At the r²SCAN+U shifted to the HSE06 gap level, monoclinic PrVO3 (P21/c, No. 14) (remark: 4f levels left out) shows an energy at which direct absorption first reaches 1 per micrometre of 2.90 eV, a computed absorption onset relative to the band gap of 0.03 eV, an energy at which direct absorption first reaches 10 per micrometre of 2.94 eV, a direct-transition absorption coefficient α(589 nm) of 0.00 per μm and a photovoltaic efficiency limit of a 0.5 μm film from direct optical transitions of 5.4 %.
At the r²SCAN shifted to the HSE06 gap level, SrAl2Sb2O7 (R32) shows an energy at which direct absorption first reaches 1 per micrometre of 4.70 eV, a computed absorption onset relative to the band gap of 0.33 eV, an energy at which direct absorption first reaches 10 per micrometre of 4.71 eV, a direct-transition absorption coefficient α(589 nm) of 0.00 per μm and a photovoltaic efficiency limit of a 0.5 μm film from direct optical transitions of 0.0 %.